Calculated properties

1. ZrRhNiCu (Pmmm): OFR2 cell volume V (Z = 1) 55.40 Å³
2. HfGe2N4 (R3m): SevenNet-l3i5 (machine-learned potential) cell volume (hexagonal axes) 485.1 Å³, number of formula units Z 6